Calculated properties

When Y2NbVO8 [I-4m2] is calculated with GGA-PBEsol, the excess enthalpy over a mechanical mixture of I41/amd YVO4 and I41/amd YNbO4 is 1.179 meV/atom.